First-principles data

| formula | space group | theory | result |
|---|---|---|---|
| AlI4 | P-1 | r²SCAN+rVV10 | E_above_hull 24 meV/atom; E_coh per atom 2.48 eV/atom; ρ 4.13 g cm⁻³; formation energy E_f calculated with spin–orbit coupling (SOC) -0.550 eV/atom |
| LiTlOsBr6 | P-31c | r²SCAN+rVV10 | E_above_hull 64 meV/atom; E_coh per atom 3.07 eV/atom; ρ 5.44 g cm⁻³; formation energy E_f calculated with spin–orbit coupling (SOC) -0.665 eV/atom |
| Ba3CdO8Ti2 | P-3m1 | DFT (r2SCAN) | E_above_hull 29 meV/atom; E_coh per atom 5.82 eV/atom; ρ 5.41 g cm⁻³ |
| AcFeIrO6 | P312 | r²SCAN+U | E_above_hull 0.0 meV/atom; ρ 7.53 g cm⁻³; formation energy E_f calculated with spin–orbit coupling (SOC) -1.956 eV/atom |